According to r2SCAN+rVV10, SrTe2 (space group I4/mcm) has a mean atomic volume of 34 Å^3/atom.

At the r2SCAN level, Cu8Ag (space group I4/mmm) shows an unscreened intraband plasma energy of 8.75 eV, a minimum Drude plasma frequency over polarization directions of 8.46 eV, a plasmonic figure of merit −ε′/ε″ at 633 nm of 1.4, a solar absorptivity of the opaque material of 19 %, a VLT (10 nm film) of 40 % and a hyperbolic spectral bandwidth Δ(ħω) of 0.00 eV.

According to r2SCAN, Hf5C4O (space group R-3m) (under uniaxial strain of -2% in the [11-20] direction) has a unit-cell edge length c of 40.13 angstrom, a D_calc of 12.95 g cm⁻³, an avg. NN distance r_NN of 2.256 angstrom, a shortest Hf–X distance (X in the first shell) of 2.201 angstrom, a longest Hf bond length in the first coordination shell of 2.390 angstrom and an average lateral strain of 0.423 %.

At the MACE-MPA-0 (machine-learned potential) level, MnNiPtAl (space group F-43m) shows a formation energy per atom of -0.6 eV/atom.

At the r2SCAN level, AcNiZn2 (space group Cmcm) shows a density of states at the Fermi level of 0.46 per eV per atom.

At the HSE06 with spin–orbit coupling level, n-type carriers in SrCa3Sn4O12 (space group Pm) shows a thermopower at 300 K for a doping level of 1e+18 cm⁻³ of -369 μV/K, a thermopower at 300 K for a doping level of 1e+19 cm⁻³ of -182 μV/K and a thermopower at 300 K for a doping level of 1e+20 cm⁻³ of -54 μV/K.

According to r2SCAN, Sc2Pt2BiSb (space group F-43m) (temperature: 300, grain: 50) has a r2SCAN BTE lattice thermal conductivity along c at 300 K of 7.67 W m⁻¹ K⁻¹ and a fraction of bulk lattice thermal conductivity retained at a grain size of 50 nm at 300 K (r2SCAN) of 35 %.

At the HSEsol+SOC level, La2Si2Te (space group R-3m) (on the lattice of La2Ge2Te) shows a theoretical energy gap of 0.0 eV.

At the r2SCAN+rVV10 level, La2InBi (space group Cmcm) shows an interband ε_2 at 3 eV of 10 and an interband ε_2 at 5 eV of 9.8.

At the r2SCAN with HSE06 band edges level, a H interstitial defect (H_i) in N-wollastonite (YSiO2N) (space group C2/c) (remark: By its imaginary polar vibration the perfect crystal would distort at 0 K, and these numbers are for the undistorted form) shows a (1+/1-) defect level above the top of the valence band of 3.72 eV and a (1+/1-) defect level below the bottom of the conduction band of 2.05 eV.

According to HSE06, a F-on-Se antisite (F_Se) in 4M-YSeF (at (0.16, 0.25, 0.99) on a 2e lattice site) has a (1+/0) defect level above the top of the valence band of 2.98 eV and a (1+/0) defect level below the bottom of the conduction band of 0.07 eV.

According to DD-RSH-CAM+SOC, LaMoN3 (space group Pmc21) (under uniaxial strain of +1.6% in the [010] direction) has a theoretical lowest direct band-gap energy E_dir of 2.245 eV.

At the r2SCAN level, La2ScRh4Sb3 (space group P-4m2) shows a d_NN(Rh–Sb) of 2.58 angstrom, a d_NN(Sc–Rh) of 2.67 angstrom and a d_NN(La–Sb) of 3.36 angstrom.

According to r2SCAN, Hf5Ru4Pd (space group P4/mmm) has an intensity reflection coefficient at 450 nm of 43 %, an intensity reflection coefficient at 550 nm of 47 %, an intensity reflection coefficient at 633 nm of 49 % and an intensity reflection coefficient at 650 nm of 50 %.

At the HSEsol level, zinc-blende AlP (space group F-43m) shows a theoretical energy gap of 2.2 eV. Experiment gives it a band gap of 2.45 eV (zincblende, 298 K, indirect).

At the r2SCAN level, Ca2La2MgTi3O12 (space group P1) (remark: signs depend on the cell's orientation) shows a r43 Pockels coefficient of 1.53 pm/V, a r52 Pockels coefficient of -1.49 pm/V, a r13 Pockels coefficient of -0.87 pm/V, a r61 Pockels coefficient of -0.41 pm/V, a r63 Pockels coefficient of -0.40 pm/V and a r51 Pockels coefficient of 0.32 pm/V.

At the PBE0-1/3 level, ordered Rb1.5K0.5S (space group P-4m2) shows a theoretical lowest direct band-gap energy E_dir of 4.266 eV.

At the r2SCAN level, La2PdCu3Zn4 (space group P-4m2) shows a density of states at the Fermi level of 0.63 per eV per atom.

At the N12 level, ordered ZrSb0.5P0.5 (space group P63/mmc) shows a mean atomic volume of 20 Å^3/atom.

According to r2SCAN+rVV10, amorphous Si0.4Al0.36La0.24Ox (remark: a learned potential made the glass) has a minimum thermal conductivity κ_min at 300 K from the Cahill model of 0.97 W m⁻¹ K⁻¹, a high-temperature limit of the Cahill-Pohl minimum thermal conductivity of 1.1 W m⁻¹ K⁻¹, a compressional wave velocity of 5.35 km/s and a transverse sound speed c_T of 2.88 km/s.

According to r2SCAN, LiRuAs (space group P4/nmm) has an absolute value of the nuclear quadrupole coupling constant of ruthenium of 52.6 MHz, a highest NQR transition frequency for Ru of 15.8 MHz, a V_zz(As) of -6.59 ×10²¹ V/m², an EFG asymmetry parameter η at the As site of 0.00, an absolute value of the nuclear quadrupole coupling constant of arsenic of 49.5 MHz and a highest NQR transition frequency for As of 24.8 MHz.

At the HSE06 level, Au5Tl (space group Cmmm) shows a minimum optical phonon frequency ω_min at the Γ point (imaginary modes negative) of 41.68 cm-1.

According to r2SCAN, La4Rh2Au5 (space group P2/m) has an ω_p of 2.79 eV, a square root of the mean-square Fermi velocity of 4.11 ×10⁵ m/s, a figure of merit ρ_0λ of 28.3 ×10⁻¹⁶ Ω m², a smallest principal plasma frequency of 2.23 eV, a largest principal plasma frequency of 3.43 eV and a resistivity–mean free path product along the best axis of 21.2 ×10⁻¹⁶ Ω m².

At the DD-RSH-CAM level, Sb on Ge's site in MgGe2O5 (space group P-1) (site 1b at 0 0 0.5) shows a (1+/1-) defect level above the top of the valence band of 5.64 eV and a (1+/1-) defect level below the bottom of the conduction band of 0.77 eV.

According to r2SCAN, Sc2AgAu (space group Fm-3m) has a Fermi-level DOS projected onto Sc 3d orbitals (per eV per Sc atom) of 0.79, a Fermi-level DOS projected onto Ag 4d orbitals (per eV per Ag atom) of 0.064 and a Fermi-level DOS projected onto Au 5d orbitals (per eV per Au atom) of 0.085.

At the r2SCAN+rVV10 level, Rb2K3AgBr6 (space group C2/m) shows a formation energy per atom of -1.7 eV/atom.

At the r2SCAN level, CaNi4Ga4 (space group P42/nmc) shows a mean atomic volume of 15 Å^3/atom.

According to r2SCAN shifted to the HSE06 gap, Fr2AgGa3F12 (space group R-3m) has a photon energy at which the direct absorption coefficient reaches 1 μm⁻¹ of 6.12 eV, a theoretical offset of the absorption onset above the band gap of 1.44 eV, a photon energy at which the direct absorption coefficient reaches 10 μm⁻¹ of 8.27 eV, a direct absorption coefficient at 589 nm of 0.00 per μm and a η_max of an ideal 0.5 μm thick solar cell (direct transitions only) of 0.0 %.

At the r2SCAN+rVV10 level, Cu2SO4 (space group Fddd) shows a vibrational free energy at 50 K of 79 meV per atom, a vibrational free energy at 100 K of 76 meV per atom, a vibrational free energy at 200 K of 63 meV per atom, a vibrational free energy at 298 K of 43 meV per atom, a vibrational free energy at 600 K of -52 meV per atom and a vibrational free energy at 1000 K of -231 meV per atom.

At the r2SCAN+rVV10 level, ZnAs2 (space group I41/amd) shows a magnetic moment of 0.0 μB/atom.

At the PBEsol+DMFT level, NiV2O6 (space group C2/c) shows a largest paramagnetic-state d-shell local moment at long times of 1.843 μ_B and a largest unscreened (instantaneous) d-shell local moment of 1.892 μ_B.

At the r2SCAN level, the (100) surface of Hf2Te (space group C2/m) (7.5 Å film) shows a density of states within about 0.2 eV of the Fermi energy of 0.763 states/eV per atom.